First-principles data

DFT (r2SCAN) run on CoGaMg2 (#194) finished: bulk modulus K = 70 GPa
DFT (LDA) run on Mo3Pt2Rh (#123) finished: DOS near EF (about ±0.2 eV) = 0.736 states/eV per atom
r2SCAN+rVV10 run on GaInS3 (#36) finished: monolayer thickness between outermost atomic centers = 7.12 angstrom, interlayer distance in the bulk crystal = 9.62 angstrom, shortest interlayer contact = 3.74 angstrom
r2SCAN+rVV10 run on FrMg4Sb3 (#123) finished: me* in the ab plane = 0.32 mₑ, electron effective mass along c = 0.40 mₑ
r2SCAN+rVV10 with HSE06 band edges run on AlK3P2 (#2), Mg_Al center, Wyckoff 2i, x = 0.35, y = 0.22, z = 0.57, growth conditions giving the defect its lowest formation energy (remark: further charges may be stable) finished: energy of defect formation with the Fermi level at the gap centre = 0.39 eV
r2SCAN+rVV10 with HSE06 band edges run on ZnSiAs2 (110) on a CuGaSe2 (110) substrate (remark: not checked against measurements) finished: valence-band offset (ZnSiAs2 minus CuGaSe2) = 0.25 eV, conduction-band offset (ZnSiAs2 minus CuGaSe2) = 0.58 eV
r2SCAN with spin–orbit coupling run on CuAu-ordered CuInS2 (#115) (remark: The undoped crystal's own electrons and holes change the coefficient by 10 μV/K or more up to 10¹⁹ per cm³ at 600 K and up to 10²⁰ at 900 K, and the second set's often at heavier doping and lower temperature too. Those values, of which some even have their sign reversed, hang on the gap, and on giving electrons and holes the same relaxation time. r2SCAN usually makes a gap too narrow. HSE06 gives these bands a gap of 1.12 eV) finished: undoped conductivity σ along lattice vector a divided by scattering time τ at 300 K = 0.0049 ×10¹⁸ per Ω m s, undoped conductivity σ along lattice vector a divided by scattering time τ at 600 K = 0.25 ×10¹⁸ per Ω m s, undoped conductivity σ along lattice vector a divided by scattering time τ at 900 K = 1.1 ×10¹⁸ per Ω m s, undoped conductivity σ along lattice vector c divided by scattering time τ at 300 K = 0.0056 ×10¹⁸ per Ω m s, undoped conductivity σ along lattice vector c divided by scattering time τ at 600 K = 0.28 ×10¹⁸ per Ω m s, undoped conductivity σ along lattice vector c divided by scattering time τ at 900 K = 1.2 ×10¹⁸ per Ω m s
DFT (r2SCAN) run on In3O6Sn (#146) finished: bulk modulus K = 161 GPa